DFT results

Task: estimate the r2SCAN meta-GGA result for LiW3O8 (space group P-1, No. 2).
Answer: magnetic moment per formula unit 0.00 μB

Task: estimate the r2SCAN meta-GGA result for LaRhGe3 (space group I4mm, No. 107).
Answer: magnetic moment per formula unit 0.00 μB

Q: What does r²SCAN+rVV10 give for Ca2HfO4 (space group Pbam, No. 55)?
A: The magnetic moment per formula unit is 0.00 μB.

Q: What does r²SCAN+rVV10 give for Ba2SrPb2Sn4 (space group P-3m1, No. 164)?
A: The magnetic moment per formula unit is 0.00 μB.

Q: What does DFT (PBEsol) give for Fe4Ni (space group Fmmm)?
A: The magnetic moment per formula unit is 9.52 μB.

Q: What does r²SCAN+rVV10 give for Co2Si (space group Pnma)?
A: The magnetic moment per formula unit is 1.51 μB.

Q: What does r2SCAN meta-GGA give for HfCoBe (space group Pnma, No. 62)?
A: The magnetic moment per formula unit is 0.00 μB.

Q: What does SCAN give for Hf5Si4 (space group P4_12_12, No. 92)?
A: The magnetic moment per formula unit is 0.00 μB.